Computed values

Calculations on HfNi2Si2 (I4/mmm) with r2SCAN meta-GGA yield a quadrupole coupling size (Ni) of 2.89 MHz, a highest NQR line (Ni) of 1.44 MHz, a field gradient Vzz (Si) of 0.83 ×10²¹ V/m² and a field gradient's asymmetry (Si) of 0.00.
Calculations on La2Pd4Sn3Sb (P-4m2) with r2SCAN meta-GGA yield a quadrupole coupling size (Sb) of 219 MHz and a highest NQR line (Sb) of 65.6 MHz.
Calculations on BaLa3Ru (Pmmm) with r2SCAN meta-GGA yield a quadrupole coupling size (Ru) of 32.8 MHz and a highest NQR line (Ru) of 9.20 MHz.
Calculations on Ca2MnPd7P3 (I-4m2) with r2SCAN meta-GGA yield a quadrupole coupling size (Mn) of 3.37 MHz and a highest NQR line (Mn) of 1.01 MHz.
With r2SCAN+rVV10, we obtain for Sr4BiSbO (I4mm) a quadrupole coupling size (Sb) of 38.3 MHz, a highest NQR line (Sb) of 11.5 MHz, a field gradient Vzz (O) of 3.27 ×10²¹ V/m², a field gradient's asymmetry (O) of 0.00, a quadrupole coupling size (O) of 2.02 MHz and a highest NQR line (O) of 0.607 MHz.
Calculations on Bi2MgIrO6 (P2_1/c) with r2SCAN meta-GGA yield a quadrupole coupling size (Mg) of 3.47 MHz and a highest NQR line (Mg) of 0.949 MHz.
With r2SCAN meta-GGA, we obtain for BaMgAgAl2 (Imm2) a quadrupole coupling size (Mg) of 2.58 MHz, a highest NQR line (Mg) of 0.771 MHz, a field gradient Vzz (Ag) of 9.47 ×10²¹ V/m² and a field gradient's asymmetry (Ag) of 0.11.
Calculations on ZrTaSi2As2 (P4mm) with r2SCAN meta-GGA yield a quadrupole coupling size (Ta) of 983 MHz, a highest NQR line (Ta) of 211 MHz, a field gradient Vzz (Si) of -4.95 ×10²¹ V/m² and a field gradient's asymmetry (Si) of 0.06.
With r2SCAN meta-GGA, we obtain for Zr2Cu2Al (Cmmm) a quadrupole coupling size (Cu) of 26.4 MHz, a highest NQR line (Cu) of 13.3 MHz, a field gradient Vzz (Al) of 1.98 ×10²¹ V/m², a field gradient's asymmetry (Al) of 0.03, a quadrupole coupling size (Al) of 7.02 MHz and a highest NQR line (Al) of 2.11 MHz.
With r2SCAN meta-GGA, we obtain for HfZrPt4Al2 (P-6m2) a quadrupole coupling size (Zr) of 35.7 MHz, a highest NQR line (Zr) of 10.7 MHz, a field gradient Vzz (Al) of 4.06 ×10²¹ V/m², a field gradient's asymmetry (Al) of 0.00, a quadrupole coupling size (Al) of 14.4 MHz and a highest NQR line (Al) of 4.31 MHz.
Calculations on HfTi2NbC4 (P2/m) with r2SCAN meta-GGA yield a quadrupole coupling size (Nb) of 13.6 MHz and a highest NQR line (Nb) of 2.23 MHz.
With r2SCAN meta-GGA, we obtain for Ca2PdAu3Zn4 (P-4m2) a quadrupole coupling size (Pd) of 64.4 MHz and a highest NQR line (Pd) of 19.3 MHz.